Simulation summary

formula & space group & method & bulk modulus [GPa] \\
\hline
InGaN₂ & R-3m & DFT (PBEsol) & 201 \\
CoPt3O6 & Cmmm & r2SCAN+U & 221 \\